Calculated properties

cubic barium titanium oxide [Pm-3m]; GGA-PBE; single-crystal elastic constant C33 282 GPa; single-crystal elastic constant C44 119 GPa; single-crystal elastic constant C66 119 GPa [measured: C44 = 119 GPa (cubic)]
fluorite-type strontium dichloride; HSEsol; single-crystal elastic constant C33 75.6 GPa; single-crystal elastic constant C44 10.8 GPa; single-crystal elastic constant C66 10.8 GPa [measured: C44 = 9.72 GPa]
spinel ZnGa2O4 [Fd-3m]; BLYP; single-crystal elastic constant C33 219 GPa; single-crystal elastic constant C44 106 GPa; single-crystal elastic constant C66 106 GPa
La2 Lu1 O6 Y1 [P-6m2]; GGA-PBEsol; single-crystal elastic constant C33 329.5 GPa; single-crystal elastic constant C44 30.14 GPa; highest phonon frequency at q = 0 for the cell used in the calculation 617.3 cm-1; enthalpy of mixing ΔH_mix from the P-6m2 end members LaYO3 and LaLuO3 1.671 meV atom⁻¹; Poisson's ratio (Voigt–Reuss–Hill average) 0.343; aggregate compressional wave velocity VP 5.468 km/s
C1 Mn6 [P-31m]; GGA-PBEsol; single-crystal elastic constant C33 517.2 GPa; single-crystal elastic constant C44 174.2 GPa; Poisson's ratio (Voigt–Reuss–Hill average) 0.273; aggregate compressional wave velocity VP 7.993 km/s; transverse sound velocity vt of the polycrystalline aggregate 4.465 km/s; Debye temperature from elastic wave velocities 692.5 K
Zr3Ti2NbN6 [P3m1]; GGA-PBEsol; single-crystal elastic constant C33 460.0 GPa; single-crystal elastic constant C44 211.8 GPa; Poisson's ratio (Voigt–Reuss–Hill average) 0.254
Al3 Ti4 [P6/mmm]; HSE; single-crystal elastic constant C33 226.9 GPa; single-crystal elastic constant C44 102.9 GPa; Poisson's ratio (Voigt–Reuss–Hill average) 0.169; aggregate compressional wave velocity VP 8.123 km/s; transverse sound velocity vt of the polycrystalline aggregate 5.125 km/s; Debye temperature from elastic wave velocities 665.3 K